Computed values

C12A7 (space group I-4, no. 82); optB86b-vdW; unit cell volume (Z = 2) 1729 Å³
O4 V3 (space group Fd-3m, no. 227); r2SCAN; unit cell volume (56 atoms) 596.4 Å³
scheelite-type zirconium germanate; SevenNet-l3i5 (machine-learned potential); unit cell volume (24 atoms) 260.3 Å³
Au1 Ir1 Se2 (space group R-3m, no. 166); PBEsol; unit cell volume (hexagonal axes, Z = 3) 263.1 Å³; volume per atom 21.93 Å³
Ca4Co4BCSi2 (space group C2/m); N12; unit cell volume 402.4 Å³; number of formula units Z 2; volume per atom 16.77 Å³
Ca1 In2 Te4 (space group I422, no. 97); r2SCAN; unit cell volume (14 atoms) 485.3 Å³; volume per atom 34.66 Å³
bilayer lanthanum nickelate (space group P2<sub>1</sub>/m, no. 11); r2SCAN+U; unit cell volume (Z = 2) 304.1 Å³; volume per atom 12.67 Å³
C7 Ta6 Zr3 (space group P-31m, no. 162); PBEsol; unit cell volume 203.2 Å³; number of atoms in the cell 16